Compound, Symmetry, Case, Method, Remark, Result
ScIn2, I41/amd, -, r²SCAN, -, Sc 3d electron count per atom (filled states) 1.9; mean energy of the filled scandium 3d states measured from the Fermi level -1.37 eV; In 5s electron count per atom (filled states) 1.1; mean energy of the filled indium 5s states measured from the Fermi level -5.53 eV; In 5p electron count per atom (filled states) 2.2; mean energy of the filled indium 5p states measured from the Fermi level -2.97 eV
PtCrTaO6, P42nm, -, r²SCAN+U, -, main component V_zz of the EFG tensor at Cr -1.45 ×10²¹ V/m²; EFG asymmetry (Cr) 0.88; magnitude of C_Q(Cr) 5.27 MHz; highest-frequency Cr NQR line 2.95 MHz; main component V_zz of the EFG tensor at Ta -13.7 ×10²¹ V/m²; EFG asymmetry (Ta) 0.74
Cd2ZnSe2S, Cmc21, missing Se atom, DD-RSH-CAM, -, trap level E_t − E_v (2+/0) 1.39 eV; trap depth E_c − E_t (2+/0) 1.19 eV
cubic TiN(100)/monoclinic SrGa4O7(100) interface, -, -, r²SCAN+rVV10, this method failed a lab check: work of separation, work of separation W_sep 2.07 J/m2